CrScTeO6 in P-31c by r2SCAN+U -> total spin moment 0.00 μB/formula unit
vanadium(III) fluoride (VF3) in R-3c by GGA-PBEsol -> total spin moment 2.0 μB/formula unit
Cu2LaP2 in P4/nmm by r²SCAN -> total spin moment 0.00 μB/formula unit
Cu2CdSnO4 in P-3m1 by HSEsol (remark: another spin order may be lower) -> total spin moment 0.52 μB/formula unit
cobalt hydroxyfluoride (Co(OH)F) in Pmn2_1 by r2SCAN+U+rVV10 -> total spin moment 0.00 μB/formula unit
VFeRbO4 in I-4 by r2SCAN+rVV10 -> total spin moment 0.00 μB/formula unit
Mn2Pd8S in Immm by r²SCAN -> total spin moment 0.00 μB/formula unit
CuNaKRbF6 in F-43m by GGA-PBEsol (remark: another spin order may be lower) -> total spin moment 2.0 μB/formula unit
FeZnO2 in P4/mmm by DFT-LDA (remark: another spin order may be lower) -> total spin moment 4.02 μB/formula unit
AsPO4 in R3 by r2SCAN+rVV10 -> total spin moment 0.00 μB/formula unit
Ca2Ni9O13 in Cm by r²SCAN (remark: the magnetic order is undecided) -> total spin moment 2.00 μB/formula unit
FeV in Pm-3m by r²SCAN -> total spin moment 0.79 μB/formula unit
Zn15Mo in P-6m2 by r2SCAN+rVV10 -> total spin moment 0.00 μB/formula unit
FeCrLa2O6 in P4/mmm by GGA-PBE (remark: not the ground state) -> total spin moment 5.97 μB/formula unit
CoCs3F5 in P4/mbm by PBE+U (remark: another spin order may be lower) -> total spin moment 3.00 μB/formula unit
Ba8Ti6O21 in Pm by r2SCAN+U+rVV10 -> total spin moment 0.00 μB/formula unit
PtCuF6 in P-1 by HSE (remark: the magnetic order is undecided) -> total spin moment 1.00 μB/formula unit
ZnGeAsP in I2_12_12_1 by r²SCAN -> total spin moment 0.00 μB/formula unit
chromous chloride (CrCl2) in Cmc2_1 by r2SCAN+rVV10 -> total spin moment 0.00 μB/formula unit
Hf2YSbO8 in P1 by GGA-PBEsol -> total spin moment 0.00 μB/formula unit
TiNiLa2O6 in R-3 by r²SCAN (remark: not the ground state) -> total spin moment 2.0 μB/formula unit
YBiSe in P4/nmm by GGA-PBE -> total spin moment 0.00 μB/formula unit
Am2BrF4 in R-3m by r²SCAN -> total spin moment 13.00 μB/formula unit
ReSc3N4 in Pm-3m by GGA-PBEsol -> total spin moment 0.00 μB/formula unit